Calculated properties

1. Cu2Ag2Au5 in C2/m: r2SCAN N(E_F) with SOC 0.27 per eV per atom
2. TlSe-type InGaTe2, free holes: HSE06 + spin-orbit coupling maximum PF/τ at 900 K with a Seebeck coefficient of at least 100 μV/K in magnitude 15 ×10¹⁰ W/(m K² s)
3. CuPtAsS2 in #36, free holes: r2SCAN + spin-orbit coupling (remark: The undoped crystal's own electrons and holes change the coefficient by 10 μV/K or more up to 10²⁰ per cm³ at 300 K, up to 10²⁰ at 600 K and up to 10²¹ at 900 K, and the second set's often at heavier doping and lower temperature too. Those values, of which some even have their sign reversed, hang on the overlap, and on giving electrons and holes the same relaxation time. r2SCAN can close a real gap. HSE06 gives these bands a gap of 0.43 eV) Seebeck coefficient S at T = 300 K and doping concentration 1e+18 cm⁻³ -28 μV/K, Seebeck coefficient S at T = 300 K and doping concentration 1e+19 cm⁻³ -21 μV/K, Seebeck coefficient S at T = 300 K and doping concentration 1e+20 cm⁻³ 40 μV/K, Seebeck coefficient S at T = 300 K and doping concentration 1e+21 cm⁻³ 34 μV/K
4. V6FeCo in #139: r2SCAN average QTAIM atomic volume of V 11.8 Å3, average QTAIM atomic volume of Fe 14.8 Å3, average QTAIM atomic volume of Co 14.9 Å3
5. Li6Au5Cd in #71: r2SCAN Re(ε) at 633 nm -23, imaginary permittivity ε″ at 633 nm 18
6. YCrNi6 in P4/mmm: r2SCAN cell volume per atom 12.4 Å³/atom
7. Ba5Pt2O9 in #150, point defect C_{O}, Wyckoff 3f, x = 0.15, y = 0, z = 0.5, most favourable chemical potentials for this defect: r2SCAN with HSE06 band edges ΔH_f (E_F = E_VBM + E_g/2) 7.60 eV
8. (11-20)-oriented rhombohedral lanthanum cobalt manganite surface, terminated by O over O and O: r2SCAN+U empty surface state depth below E_C 0.50 eV, tensile surface stress τ averaged over in-plane directions 1.4 N/m
9. Sr2CaAs2 in Ibam: r2SCAN+rVV10 electron density-of-states effective mass 0.25 m_e, CB effective density of states at 300 K 3.2e+18 cm⁻³, CB1–CB2 separation 0.07 eV, hole eff. mass 0.68 m_e, valence-band density-of-states effective mass 1.0 m_e, valence-band effective DOS at 300 K 2.5e+19 cm⁻³
10. K2PbUCl8 in #10: r2SCAN+U b-axis hole mass m_h,b 1.5 m_e, hole effective mass along a direction 2° from [101] 1.7 m_e
11. α-gallium oxide in #167, (10-10)-plane biaxial strain: +2.4%, cell clamped out of plane: HSE06 (remark: doubtful) hole conductivity effective mass (directional harmonic mean) 1.205 m_e
12. CuGa3P2Te2 in #115: r2SCAN wavenumber of the lowest-lying optical phonon at the Brillouin zone centre (negative if imaginary) 51.27 cm-1
13. ilmenite-type cobalt titanate, temp. 300 K: r2SCAN+U size of cubic forces relative to harmonic forces in per cent for classical thermal motion 15, four-phonon scattering as a percentage of all scattering of heat-carrying phonons 5, percent of lattice heat conduction due to interband phonon tunneling 5
14. K2In2B2P4O16(OH)2 in #2: r2SCAN electron density-of-states effective mass 0.61 m_e, CB effective density of states at 300 K 1.2e+19 cm⁻³, CB1–CB2 separation 1.16 eV, hole eff. mass 9.4 m_e, valence-band density-of-states effective mass 8.8 m_e, valence-band effective DOS at 300 K 6.5e+20 cm⁻³
15. L21 ScPd2Ga: r2SCAN elastic tensor component C11 166 GPa, elastic tensor component C12 129 GPa, elastic tensor component C44 54.1 GPa
16. ZrRhSi3 in #65: r2SCAN Re(ε) at 633 nm 7.5, imaginary permittivity ε″ at 633 nm 19
17. AlSe (aluminum monoselenide) in #194, free holes: r2SCAN + spin-orbit coupling Seebeck coefficient S at T = 300 K and doping concentration 1e+18 cm⁻³ 518 μV/K, Seebeck coefficient S at T = 300 K and doping concentration 1e+19 cm⁻³ 322 μV/K, Seebeck coefficient S at T = 300 K and doping concentration 1e+20 cm⁻³ 137 μV/K
18. TaMoVCrC2 in #99: HSEsol (remark: without LO-TO splitting) highest-frequency Γ mode without LO–TO splitting 742 cm-1
19. RhAu5Zn8 in #82: r2SCAN resistivity–mean free path product along the worst axis 13.2 ×10⁻¹⁶ Ω m²
20. PMCA CZTS, (001)-plane biaxial strain: -3.6%, cell clamped out of plane: r2SCAN wavenumber of the lowest-lying optical phonon at the Brillouin zone centre (negative if imaginary) 60.39 cm-1
21. FrRbK2Br3Cl in #6: r2SCAN average electron effective mass 0.39 m_e
22. LaAgI4 in C2/m: r2SCAN r2SCAN-calculated gap in the absence of spin-orbit effects 2.02 eV
23. Ti3HfC2N2 in #65: PBEsol (remark: without LO-TO splitting) highest-frequency Γ mode without LO–TO splitting 744 cm-1
24. K2CaZn2O4 in #12: r2SCAN electron density-of-states effective mass 0.39 m_e, CB effective density of states at 300 K 6.1e+18 cm⁻³, CB1–CB2 separation 3.10 eV, hole eff. mass 3.0 m_e, valence-band density-of-states effective mass 8.7 m_e, valence-band effective DOS at 300 K 6.5e+20 cm⁻³
25. Cu10Te4S13 in #8, point defect Cl_{S}, 4b site (0.37, 0.37, 0.52): r2SCAN with HSE06 band edges (remark: further charges may be stable) zero-phonon line energy E_ZPL for capture of a hole by the defect with charge -1 0.98 eV, E_rel (h⁺ capture at q = -1) 0.10 eV, mean phonon energy of the q → q + 1 hole-capture transition with q = -1 22 meV, lower limit of the Huang-Rhys parameter for hole capture at q = -1 4.3, classical hole capture barrier from the configuration coordinate diagram (initial charge -1) 2.05 eV, PL band maximum ħω_max for radiative capture of a VBM hole in charge state -1 0.88 eV
26. RaFeCl4 in #98: r2SCAN+U+rVV10 energy above the ground-state hull 82 meV/atom, density 3.47 g cm⁻³, formation enthalpy with spin-orbit coupling -1.972 eV per atom
27. Rh2Al9 in #14, temp. 300 K: r2SCAN (remark: metallic, and in good metals electrons carry most of the heat; the lattice part leaves out scattering by electrons, so may be too high) grain-interior phonon thermal conductivity parallel to a at 100 nm grain size 1.9 W/m·K, lattice contribution to the thermal conductivity along b within one grain of size 100 nm 1.8 W/m·K, c-axis lattice thermal conductivity of a single 100 nm grain 1.9 W/m·K
28. SbP3Se9 in #9: r2SCAN+rVV10 average electron effective mass 1.30 m_e
29. C4H22Cl3NdO10 in #2: HSE06 (remark: 4f levels left out) calculated bandgap energy 6.72 eV
30. SrB2Se4 in #14: r2SCAN bulk modulus K 41 GPa
31. ScPdZn in #189: r2SCAN resistivity–mean free path product along the worst axis 15.4 ×10⁻¹⁶ Ω m²
32. Hf2CoIn in #12: r2SCAN (remark: metallic, and in good metals electrons carry most of the heat) Pugh ratio (K/G) 2.29, longitudinal elastic wave velocity (v_l) 3.95 km s⁻¹, transverse speed of sound 2.08 km s⁻¹, average speed of sound 2.32 km s⁻¹, T_D 258 K, minimum lattice contribution to the thermal conductivity 0.63 W/m·K